At the r2SCAN+rVV10 level, F-43m InP(100) on P-4m2 AlGaAs2(001) [zincblende (100)], fit 4 shows a shortest distance across of 2.37 Å.

According to r2SCAN+rVV10, YF3(010) covered by Ti3AlC(100) has a shortest distance across of 2.11 Å and an interface dipole of 0.36 eV.

According to r2SCAN+rVV10, Ba2SnO4(001) covered by NbIr(100) has a shortest distance across of 1.99 Å and an interface dipole of 3.20 eV.

At the r2SCAN+rVV10 level, MgTa2O6(100) covered by TmIn3(100) shows a shortest distance across of 2.11 Å and an interface dipole of -1.22 eV.

According to r2SCAN+rVV10, P41212 SiO2(100) on Fm-3m SnF3(110) has a shortest distance across of 1.58 Å.

According to r2SCAN+rVV10, Fm-3m Al(100) on P-3m1 AgScSe2(10-12) has a shortest distance across of 2.58 Å and an interface dipole of -0.245 eV.

At the r2SCAN+rVV10 level, Cmmm Nb5B6(010) on Fm-3m PbSe(110) shows a shortest distance across of 2.66 Å.

According to r2SCAN+rVV10, BeSe(110) covered by Ir3Ge7(110) has a shortest distance across of 2.38 Å and an interface dipole of -0.0562 eV.

According to r2SCAN+rVV10, RbErS2(10-14) covered by Cu3Sn(100) has a shortest distance across of 2.35 Å and an interface dipole of 1.63 eV.

At the r2SCAN+rVV10 level, CaGeN2(110) covered by TaN(10-11) (P-6m2) shows a shortest distance across of 1.97 Å and an interface dipole of 1.66 eV.

According to r2SCAN+rVV10, P4/mmm MnAl(001) on P-3m1 Nd2O2Se(01-11) has a shortest distance across of 1.86 Å and an interface dipole of 1.60 eV.

At the r2SCAN+rVV10 level, Pm-3m LaSn3(110) on Pbcn AlTaO4(010) shows a shortest distance across of 2.48 Å and an interface dipole of -0.09 eV.

According to r2SCAN+rVV10, Rb2PbCl6(110) covered by cubic C(110) has a shortest distance across of 1.80 Å.

According to r2SCAN+rVV10, Pb2O3(10-1) covered by NbP(101) has a shortest distance across of 1.58 Å and an interface dipole of -0.221 eV.

According to r2SCAN+rVV10, monoclinic HfZrO4(001) [ferroelectric hafnia (100)] covered by δ-NbN(100) has a shortest distance across of 2.09 Å and an interface dipole of -1.26 eV.

At the r2SCAN+rVV10 level, AgLaOS(001) covered by CrSb(10-10) shows a shortest distance across of 2.69 Å and an interface dipole of 0.776 eV.

At the r2SCAN+rVV10 level, TeO3(0001) covered by TaSi2(0001) shows a shortest distance across of 1.62 Å.

According to r2SCAN+rVV10, BPO4(100) covered by MoGe2(100) has a shortest distance across of 2.89 Å and an interface dipole of 0.169 eV.

At the r2SCAN+rVV10 level, ScAuSn(110) covered by NiSb(10-10) shows a shortest distance across of 2.72 Å and an interface dipole of 0.46 eV.

At the r2SCAN+rVV10 level, P3121 GaAsO4(01-12) on P3121 GeO2(10-11) shows a shortest distance across of 1.78 Å.

At the r2SCAN+rVV10 level, P63/mcm Zr5Si3(0001) on P-3m1 Ge2As2Te5(0001) shows a shortest distance across of 2.79 Å and an interface dipole of -1.76 eV.

According to r2SCAN+rVV10, RbHoS2(0001) covered by MoSi2(110), lattice match 2 has a shortest distance across of 3.53 Å and an interface dipole of 2.43 eV.

At the r2SCAN+rVV10 level, Bi2O2S(021) covered by ZrTe2(0001) shows a shortest distance across of 3.56 Å and an interface dipole of 0.04 eV.

At the r2SCAN+rVV10 level, BaMoO4(001) covered by Cu3TaSe4(100) shows a shortest distance across of 2.02 Å.

According to r2SCAN+rVV10, P63/mcm Nb5N6(10-10) on Pna21 MgSiN2(010) has a shortest distance across of 2.08 Å and an interface dipole of 0.05 eV.

According to r2SCAN+rVV10, ScF3(110) covered by TaNi2(110) has a shortest distance across of 1.97 Å and an interface dipole of -1.95 eV.

At the r2SCAN+rVV10 level, P63/mmc Cr2AlC(0001) on F-43m ZnTe(110) shows a shortest distance across of 2.45 Å and an interface dipole of 0.54 eV.

According to r2SCAN+rVV10, Ga2Te5(100) covered by PdSi(101) has a shortest distance across of 2.64 Å and an interface dipole of -0.84 eV.

At the r2SCAN+rVV10 level, P-62m TaN(11-20) on Fm-3m NaBr(100) shows a shortest distance across of 3.32 Å.

At the r2SCAN+rVV10 level, Si(111) covered by BiI3(0001) shows a shortest distance across of 2.51 Å.

According to r2SCAN+rVV10, RbLaS2(0001) covered by Ag(111) has a shortest distance across of 3.45 Å and an interface dipole of 2.07 eV.

At the r2SCAN+rVV10 level, BaMg2Sb2(10-11) covered by TmAu(110) shows a shortest distance across of 2.68 Å and an interface dipole of 0.653 eV.